derived from r2SCAN and from the RPA on the volume (on r2SCAN's orbitals) gives Cs2SnI4Cl2 [I4/mmm] a contraction due to the RPA correction of 6.1 %.